Compound & Symmetry & System & Theory & Remark & Result \\
\hline
KC3O5N4H & P-1 & electrons & r2SCAN with spin–orbit coupling & The electrons are so heavy that they may hop rather than move in bands, which the calculation assumes & maximum power factor per unit relaxation time (PF/τ) at 300 K 3.8 ×10¹⁰ W/(m K² s); maximum power factor per unit relaxation time (PF/τ) at 600 K 2.7 ×10¹⁰ W/(m K² s); maximum power factor per unit relaxation time (PF/τ) at 900 K 1.9 ×10¹⁰ W/(m K² s) \\
monoclinic Mn₂Ag₃LiO₆ & C2/m, no. 12 & - & r2SCAN+U & - & me* along b 0.56 m_e; effective mass mn* for electrons 2° away from the a axis 0.59 m_e; effective mass of electrons at an angle of 2° to the normal of the ab plane 2.3 m_e \\
tetragonal IrLaGeN & P4/nmm, no. 129 & - & GGA-PBEsol & - & second-order elastic constant C33 308.8 GPa; second-order elastic constant C44 70.35 GPa; ν (Hill average) 0.301; polycrystalline longitudinal sound velocity 5.001 km s⁻¹; aggregate shear-wave velocity VS 2.666 km s⁻¹; elastic Debye temperature θD 344.0 K \\
cubic GaRh₂Mn & Fm3̄m, no. 225 & - & r²SCAN & - & average DOS within approximately ±0.4 eV of the Fermi level 0.590 states/eV per atom; near-EF spin polarization 59.43 %; maximum spin magnetic moment on a single atom 3.856 Bohr magnetons \\
orthorhombic Al₂Fe & Fddd, no. 70 & at a temperature of 300 K & r²SCAN & - & κL ∥ a (within one 100 nm grain) 12 W/m·K; single-grain lattice thermal conductivity κl (b axis, 100 nm grain) 11 W/m·K; c-axis lattice thermal conductivity of a single 100 nm grain 12 W/m·K \\
tetragonal Ni₂Ti₂Mg & P4/mbm, no. 127 & - & r²SCAN & - & plasma energy ħω_p 3.00 eV; Fermi velocity vF (rms) 2.88 ×10⁵ m/s; product of resistivity and mean free path 17.0 ×10⁻¹⁶ Ω m²; ħω_p,min 2.43 eV; max. plasma freq. 3.90 eV; resistivity–mean free path product along the best axis 10.5 ×10⁻¹⁶ Ω m² \\
tetragonal Al₈Cu₄Ba & I4/mmm, no. 139 & - & r²SCAN & - & bulk modulus B 94 GPa \\
Ca3ScIn4 & P4/mmm & - & r²SCAN & - & 3d-projected local density of states at the Fermi level per eV per calcium atom 0.28; 3d-projected local density of states at the Fermi level per eV per scandium atom 0.93; 5s-projected local density of states at the Fermi level per eV per indium atom 0.035; 5p-projected local density of states at the Fermi level per eV per indium atom 0.37 \\